GaZnCo₄FeSc (I4₁md) / DFT (PBEsol) / total spin moment: 4.27 μB/formula unit
Sc2Au2Sn (P4/mbm) / r2SCAN meta-GGA / total spin moment: 0.00 μB/formula unit
K2CdBr2Cl2 (Ama2) / r2SCAN+rVV10 / total spin moment: 0.00 μB/formula unit
SrScO₄B (Pnma) / HSE06 hybrid DFT / total spin moment: 0.00 μB/formula unit